Computed values

Q: What does r2SCAN+rVV10 give for orthorhombic Cs2 Hg3 Te4 (Pbcn)?
A: The total magnetic moment is 0.00 μB per formula unit.

Q: What does DFT-PBE give for hexagonal Co1 Cu1 Mn2 Sn2 (P-6m2) (remark: another spin order may be lower)?
A: The net moment is 7.16 μB/formula unit.

Q: What does MS-B86bl give for FeCo15Ni4 (P4/mmm)?
A: The magnetic moment per formula unit is 32.36 μB.

Task: estimate the DFT-r2SCAN result for TiV2BeGe (I4/mmm).
Answer: net moment per formula unit 0.00 μB

Q: What does DFT-r2SCAN give for hexagonal Ca1 Ni2 Si1 (P6_3/mmc)?
A: The net magnetic moment per formula unit is 0.00 μB.

Task: estimate the BLYP result for hexagonal Ag1 Gd1 Ge1 (P-62m).
Answer: magnetic moment per formula unit 7.00 μB

Task: estimate the DFT-r2SCAN result for orthorhombic Ir1 Li1 Si1 (Pnma).
Answer: net moment 0.00 μB per formula unit

Q: What does r2SCAN+rVV10 give for monoclinic Br1 Co2 N1 (C2)?
A: The magnetic moment per formula unit is 0.00 μB.

Task: estimate the DFT-r2SCAN result for orthorhombic Co1 Pt1 Zr2 (Pmc2_1).
Answer: magnetic moment per formula unit 0.00 μB

Q: What does revTPSS give for tetragonal Ga1 Mn2 Zn1 (P4/mmm)?
A: The net magnetic moment is 5.33 μB/formula unit.

Q: What does rev-vdW-DF2 give for RbC8I (Pm)?
A: The net moment is 0.00 μB/formula unit.

Q: What does DFT-HSE06 give for tetragonal Ag2 Cd1 O4 Si1 (I-4)?
A: The net moment per formula unit is 0.00 μB.

Task: estimate the DFT-PBE result for D019 trititanium aluminide.
Answer: total magnetic moment 0.00 μB/formula unit

Q: What does revPBE give for hexagonal Cr1 N2 W1 (P-6m2) (remark: doubtful; another spin order may be lower)?
A: The total spin moment is 1.25 μB/formula unit.

Q: What does DFT-PBEsol give for Ni3Cu2 (C2/m) (remark: the magnetic order is undecided)?
A: The net moment per formula unit is 0.00 μB.

Q: What does DFT-r2SCAN give for HfSn2O4 (P42/mbc)?
A: The magnetic moment is 0.00 μB/formula unit.